MoMnAl$_2$ [P4mm] | r²SCAN | Bader volume averaged over Mo sites 18.7 Å³ | Bader volume averaged over Mn sites 15.8 Å³ | Bader volume averaged over Al sites 9.9 Å³
SrPd$_4$Si [Pnma] | r²SCAN | mean atomic volume 18.4 A^3/atom
crystalline Ta$_3$MoN$_4$/amorphous HfSiO$_4$ interface | r²SCAN (remark: a learned potential made the glass; this method failed its lab check) | effective work function 5.258 eV
TiV$_5$Mo$_2$ [I4/mmm] | r²SCAN | volume scaling exponent of the magnetic moment 4.44